First-principles data

When Cs3NbO4 in Imm2 (biaxial ε∥ = +0.75%, (001) plane) is calculated with PBEsol, the energy difference ΔE with respect to the unstrained lattice is 0.226 meV atom⁻¹ and the ⟨σ∥⟩ (tension positive) is 0.322 GPa. When LaIrIn in C2/m is calculated with r2SCAN, the imaginary part of the dielectric constant due to interband transitions at 0.5 eV is 58, the imaginary part of the dielectric constant due to interband transitions at 0.75 eV is 49, the imaginary part of the dielectric constant due to interband transitions at 1 eV is 27, the imaginary part of the dielectric constant due to interband transitions at 1.25 eV is 22, the imaginary part of the dielectric constant due to interband transitions at 1.5 eV is 21 and the imaginary part of the dielectric constant due to interband transitions at 2 eV is 18.